DFT results

formula; symmetry; functional; remark; result
chalcopyrite ZnGeAs2; I-42d; r2SCAN; -; "conventional cell volume 360.5 Å³; number of atoms in the cell 16; volume per atom 22.53 Å³"
KSnSb; R3m; PBEsol; -; conventional cell volume (hexagonal axes, 9 atoms) 323.3 Å³
TaMo4CN4; P-6m2; PET-OMAD-S (machine-learned potential); -; conventional cell volume (10 atoms) 100.9 Å³
Y4Si3Ge3; Cm, monoclinic; r2SCAN; -; conventional cell volume (20 atoms) 420.3 Å³
Cu8Co7AlO16; R-3m, rhombohedral; r2SCAN+U; -; "conventional cell volume (hexagonal axes) 945.6 Å³; number of atoms in the cell 96"
PdN2F14; I4/m, tetragonal; r2SCAN+D3(BJ); -; "conventional cell volume 420.2 Å³; number of formula units Z 2; volume per atom 12.36 Å³"
TiVC2; R-3m, rhombohedral; PBE; -; "conventional cell volume (hexagonal axes) 114.9 Å³; number of atoms in the cell 12"
In6Al2Te7S; Amm2, orthorhombic; PBEsol; -; "conventional cell volume 947.9 Å³; number of atoms in the cell 32"
InGaP2; P3m1, trigonal; PBEsol; -; "conventional cell volume 90.74 Å³; number of formula units Z 1"
Mg4ZnCdO6; C2/m; r2SCAN; -; "conventional cell volume (24 atoms) 241.7 Å³; volume per atom 10.07 Å³"
antifluorite potassium selenide; -; PET-OMAD-S (machine-learned potential); -; "conventional cell volume 441.1 Å³; number of formula units Z 4; volume per atom 36.76 Å³"
hexagonal close-packed zinc; -; BLYP; it relaxed far from the starting structure; conventional cell volume (2 atoms) 36.12 Å³
ScTaO4 (scandium tantalate); P21212, orthorhombic; MACE-MPA-0+D3(BJ) (machine-learned potential); -; "conventional cell volume (Z = 2) 141.1 Å³; volume per atom 11.76 Å³"
LiTi2S4; C2/m, monoclinic; r2SCAN; -; "conventional cell volume 253.1 Å³; number of formula units Z 2"
Pb2TiNbO6; P4/mmm, tetragonal; LDA; -; conventional cell volume (Z = 1) 122.6 Å³
In4P2AsSb; Pm, monoclinic; LDA; -; conventional cell volume (8 atoms) 221.6 Å³
Co6Fe3AlIn2; Immm, orthorhombic; r2SCAN+rVV10; -; "conventional cell volume 297.5 Å³; number of formula units Z 2; volume per atom 12.39 Å³"
AuSnF8; Cc; r2SCAN; -; conventional cell volume (40 atoms) 559.6 Å³
Ba2NiPtO6; Pmn21; r2SCAN+U; -; conventional cell volume (Z = 2) 288.4 Å³
vacancy-ordered double perovskite Rb2SeBr6; -; HSE06; -; "conventional cell volume (Z = 4) 1244 Å³; volume per atom 34.57 Å³"
AgIn2SbTe2; Cm, monoclinic; r2SCAN+rVV10; -; conventional cell volume (Z = 2) 408.8 Å³
GdNi2O4; Fd-3m, cubic; r2SCAN+U; -; conventional cell volume (56 atoms) 664.2 Å³
MnReS4; P-1, triclinic; PBE+D3(BJ); -; "conventional cell volume 201.9 Å³; number of formula units Z 2; volume per atom 16.83 Å³"
Li2BrClF8; P-4, tetragonal; PET-MAD-S 1.6 (machine-learned potential); doubtful: it relaxed to a cell whose proportions differ from the given one's by over 8%; "conventional cell volume 173.8 Å³; number of formula units Z 1"
LaBiSe; P4/nmm, tetragonal; r2SCAN+rVV10; -; "conventional cell volume 175.8 Å³; number of atoms in the cell 6"
hexagonal molybdenum phosphide; -; rMS-RPBEl; -; "conventional cell volume 28.71 Å³; number of formula units Z 1"
ScGe2SbTe5; P3m1, trigonal; rev-vdW-DF2; -; conventional cell volume (Z = 1) 262.4 Å³
BaAl2S4 (barium thioaluminate); I-4, tetragonal; HSE06; -; conventional cell volume (Z = 2) 371.1 Å³
Mg7CuO8; R-3m, rhombohedral; MACE-MPA-0 (machine-learned potential); -; "conventional cell volume (hexagonal axes) 464.1 Å³; number of atoms in the cell 48"
YF3; Fm-3m; PET-MAD-S 1.6 (machine-learned potential); -; "conventional cell volume 168.6 Å³; number of formula units Z 4"
CaAu2In; P4/mmm; LDA; -; "conventional cell volume 80.56 Å³; number of atoms in the cell 4; volume per atom 20.14 Å³"
TlScSe2; R-3m, rhombohedral; r2SCAN+rVV10; -; conventional cell volume (hexagonal axes, 12 atoms) 307.7 Å³